Computed values

alpha-zinc pyrovanadate by r2SCAN with HSE06 band edges (remark: only lower bounds) → p-type limit of E_F − E_V 1.50 eV, depth of the n-type pinning level below E_C 0.00 eV
HfO₇Si₂Sn (C2) by r2SCAN with HSE06 band edges (remark: only lower bounds) → p-type limit of E_F − E_V 1.14 eV, depth of the n-type pinning level below E_C 2.26 eV